Simulation summary

| formula | symmetry | theory | incompressibility [GPa] |
|---|---|---|---|
| LaNiSi (lanthanum nickel silicide) | I4_1md | DFT (r2SCAN) | 97 |